First-principles data

[r²SCAN] kesterite Ag2ZnSiS4: volume of the unit cell (16 atoms) = 332.3 Å³
[GGA-PBEsol] cubic aluminum nitride (F-43m): volume of the unit cell (Z = 4) = 83.89 Å³
[GGA-PBEsol] ordered PbSe0.5Te0.5 (R-3m): volume of the unit cell (hexagonal axes) = 367.7 Å³, number of atoms in the cell = 12, volume per atom = 30.65 Å³
[DFT-LDA] bismuth dioxide (I4_1/amd): volume of the unit cell (12 atoms) = 213.7 Å³, volume per atom = 17.81 Å³
[MACE-MPA-0 (machine-learned potential)] barium scandium titanium oxide (BaSc2TiO6) (R32): volume of the unit cell (hexagonal axes) = 409.6 Å³, number of atoms in the cell = 30
[DFT-LDA] intermetallic Pd2CuZn5 (I4/mmm): volume of the unit cell (Z = 2) = 207.9 Å³, volume per atom = 12.99 Å³
[r2SCAN+rVV10] GeIrSe (P2_1/c): volume of the unit cell = 214.4 Å³, number of formula units Z = 4
[GGA-PBEsol] ordered In0.2Al0.8N (C2/m): volume of the unit cell = 182.6 Å³, number of atoms in the cell = 20